First-principles data

body-centered cubic potassium(111) slab, 21.2 Å film | PBEsol (remark: doubtful: it includes the strain energy of another functional's geometry) | surface energy: 0.15 J/m²; vs observed: K (Im-3m): mean surface energy 0.12 J/m²
Li-Sn compound LiSn<sub>3</sub> [I4/mmm], (001) facet | r²SCAN+rVV10 | surface energy: 0.54 J/m²
Hf-Ir-Al compound Hf<sub>2</sub>IrAl<sub>3</sub> [R-3m], (10-11) facet | r2SCAN | surface energy: 1.96 J/m²
PrPd2Si2(104) surface [I4/mmm] | r2SCAN | surface energy: 1.40 J/m²
BeNi3Al2 [Cmmm], (010) surface, 6.0 Å film | PW91 (remark: doubtful: it includes the strain energy of another functional's geometry) | surface energy: 1.59 J/m²
Fe-Co-Ni compound Fe<sub>2</sub>CoNi [Cmcm], (001) facet, 4.0 Å film | r2SCAN (remark: doubtful: it includes the strain energy of another functional's geometry) | surface energy: 2.14 J/m²
ordered PbSe<sub>0.5</sub>Te<sub>0.5</sub>(110) slab [P4mm], 6.3 Å film | PBEsol | surface energy: 0.17 J/m²
CdAlAsSe(01-18) slab [R3m] | r²SCAN+rVV10 | surface energy: 0.71 J/m²
WSi2O7 [P2], (11-1) surface | r²SCAN+rVV10 (remark: may be polar) | surface energy: 1.28 J/m²
Y-Pt-Sn compound YPt<sub>2</sub>Sn [Fm-3m], (331) facet | r2SCAN | surface energy: 0.99 J/m²
theta-tantalum nitride(11-20) slab [P-6m2], 7.3 Å film | PBEsol | surface energy: 3.45 J/m²
shcherbinaite (vanadium pentoxide), (010) facet, 5.8 Å film | LDA (remark: doubtful: it includes the strain energy of another functional's geometry) | surface energy: 0.99 J/m²